1. ZnAlON (space group Pmc21): r2SCANh, of the electrons alone, at long wavelengths double refraction 0.068, n 1.999
2. NaBiTe2 (space group R-3m): r2SCAN, of the electrons alone, at long wavelengths double refraction 1.041, n 3.461